Computed values

Within r2SCAN, CuNiZn5 [No. 123] is found to have a C11 of 192 GPa, a C12 of 31.1 GPa, a C13 of 106 GPa, a C33 of 140 GPa, a C44 of 48.8 GPa and a C66 of 5.9 GPa.

Within r2SCAN, Na8P4Ti [No. 227] is found to have a C11 of 47.9 GPa, a C12 of 21.5 GPa and a C44 of 20.6 GPa.

CuPtY2 [No. 31] was studied in r2SCAN, where its C44 equals 28.0 GPa, its C55 equals 37.8 GPa and its C66 equals 35.0 GPa.

AgCu2Pd2Y [No. 44] was studied in r2SCAN, where its C11 equals 208 GPa, its C12 equals 82.6 GPa, its C13 equals 109 GPa, its C22 equals 204 GPa, its C23 equals 96.7 GPa and its C33 equals 188 GPa.

CrNiAs [P-62m] was studied in r2SCAN, where its C11 equals 231 GPa, its C12 equals 93.5 GPa, its C13 equals 98.3 GPa, its C33 equals 204 GPa and its C44 equals 73.1 GPa.

Within r2SCAN, Ga5NbRh4 [No. 123] is found to have a C11 of 307 GPa, a C12 of 137 GPa, a C13 of 154 GPa, a C33 of 274 GPa, a C44 of 92.9 GPa and a C66 of 67.2 GPa.

Within r2SCAN, CaO8P2SnSr [No. 11] is found to have a C44 of 6.6 GPa, a C55 of 4.3 GPa, a C66 of 23.5 GPa, a C15 of 0.3 GPa, a C25 of 2.4 GPa and a C35 of 7.1 GPa.

Within r2SCAN, Ru5Sn7 [No. 107] is found to have a C11 of 230 GPa, a C12 of 111 GPa, a C13 of 108 GPa, a C33 of 184 GPa, a C44 of 55.1 GPa and a C66 of 70.7 GPa.